Calculated properties

Calculations on Ti4RhPt3 in Pm, #6 with DFT-r2SCAN yield a distance to the convex hull of 9 meV atom⁻¹, an E_coh of 6.10 eV/atom, a total density of states (TDOS) at E_F of 0.59 per eV per atom, a bare electronic specific heat coefficient γ of 11.12 mJ/(mol K²), a density of 11.52 g/cm³ and a ΔE_f with SOC of -0.947 eV/atom.

With DFT-r2SCAN, we obtain for Ti7P4 in C2/m, #12 a distance to the convex hull of 0.0 meV atom⁻¹, an E_coh of 5.44 eV/atom, a total density of states (TDOS) at E_F of 0.64 per eV per atom, a bare electronic specific heat coefficient γ of 16.5 mJ/(mol K²) and a density of 4.67 g/cm³.

With DFT-r2SCAN, we obtain for La3RuSn2 in Pnma, #62 a distance to the convex hull of 27 meV atom⁻¹, an E_coh of 4.83 eV/atom, a total density of states (TDOS) at E_F of 0.69 per eV per atom, a bare electronic specific heat coefficient γ of 9.78 mJ/(mol K²), a density of 6.91 g/cm³ and a ΔE_f with SOC of -0.733 eV/atom.

With DFT-r2SCAN, we obtain for TiV5Ir2 in P-4m2, #115 a distance to the convex hull of 20 meV atom⁻¹, an E_coh of 5.86 eV/atom, a total density of states (TDOS) at E_F of 0.57 per eV per atom, a bare electronic specific heat coefficient γ of 10.72 mJ/(mol K²), a density of 10.36 g/cm³ and a ΔE_f with SOC of -0.577 eV/atom.

With DFT-r2SCAN, we obtain for W3MnB3 in Cmcm a distance to the convex hull of 34 meV atom⁻¹, an E_coh of 6.91 eV/atom, a total density of states (TDOS) at E_F of 0.41 per eV per atom, a bare electronic specific heat coefficient γ of 6.72 mJ/(mol K²), a density of 14.51 g/cm³ and a ΔE_f with SOC of -0.366 eV/atom.

Calculations on La2FeGe3 in Fmmm, #69 with DFT-r2SCAN yield a distance to the convex hull of 31 meV atom⁻¹, an E_coh of 4.72 eV/atom, a total density of states (TDOS) at E_F of 0.24 per eV per atom, a bare electronic specific heat coefficient γ of 3.42 mJ/(mol K²) and a density of 6.65 g/cm³.

With DFT-r2SCAN, we obtain for TaMo3 in P2_1/m, #11 a distance to the convex hull of 7 meV atom⁻¹, an E_coh of 6.35 eV/atom, a total density of states (TDOS) at E_F of 0.39 per eV per atom, a bare electronic specific heat coefficient γ of 3.72 mJ/(mol K²), a density of 12.06 g/cm³ and a ΔE_f with SOC of -0.137 eV/atom.

With DFT-r2SCAN, we obtain for TbTiSi in P4/nmm, #129 a distance to the convex hull of 0.0 meV atom⁻¹, a total density of states (TDOS) at E_F of 0.41 per eV per atom, a bare electronic specific heat coefficient γ of 2.88 mJ/(mol K²), a density of 6.26 g/cm³ and a net non-4f magnetic moment of 0.21 μB per formula unit.

Calculations on SrPd2Al9 in P6/mmm, #191 with DFT-r2SCAN yield a distance to the convex hull of 74 meV atom⁻¹, an E_coh of 3.91 eV/atom, a total density of states (TDOS) at E_F of 0.32 per eV per atom, a bare electronic specific heat coefficient γ of 9.0 mJ/(mol K²) and a density of 3.94 g/cm³.

Calculations on LaYAg2Pb2 in P3m1, #156 with DFT-r2SCAN yield a distance to the convex hull of 2 meV atom⁻¹, an E_coh of 3.81 eV/atom, a total density of states (TDOS) at E_F of 0.12 per eV per atom, a bare electronic specific heat coefficient γ of 1.62 mJ/(mol K²), a density of 9.05 g/cm³ and a ΔE_f with SOC of -0.579 eV/atom.

Calculations on SrPdGe in I4_1md, #109 with DFT-r2SCAN yield a distance to the convex hull of 34 meV atom⁻¹, an E_coh of 4.02 eV/atom, a total density of states (TDOS) at E_F of 0.42 per eV per atom, a bare electronic specific heat coefficient γ of 2.97 mJ/(mol K²) and a density of 6.14 g/cm³.

With DFT-r2SCAN, we obtain for La2Au3Ge in Fmmm, #69 a distance to the convex hull of 18 meV atom⁻¹, an E_coh of 4.58 eV/atom, a total density of states (TDOS) at E_F of 0.56 per eV per atom, a bare electronic specific heat coefficient γ of 7.98 mJ/(mol K²), a density of 10.8 g/cm³ and a ΔE_f with SOC of -0.933 eV/atom.